| compound | space group | method | result |
|---|---|---|---|
| ScBi2O4Br | P4/mmm | PBEsol | volume of the conventional unit cell 128.5 Å³; number of atoms in the cell 8 |
| MnWO4 | C2/c | r²SCAN+U | unit cell volume (24 atoms) 285.6 Å³ |
| lithium orthotitanate | Fmm2 | r2SCAN | volume of the unit cell 361.8 Å³; number of formula units Z 4 |
| rock-salt tin monosulfide | Fm-3m | TPSS | volume of the conventional unit cell (Z = 4) 196.9 Å³; volume per atom 24.61 Å³ |
| Li5Fe3Ti2O10 | P-1 | r²SCAN+U | cell volume V 185.4 Å³; number of atoms in the cell 20 |
| LiHCl2 | Fdd2 | r2SCAN | conventional cell volume 638.1 Å³; number of atoms in the cell 32 |
| HfIrAu2 | P4/mmm | PBEsol | unit cell volume 66.76 Å³; number of formula units Z 1 |
| LiZr3O6 | Cm | r2SCAN | unit cell volume (20 atoms) 251.6 Å³ |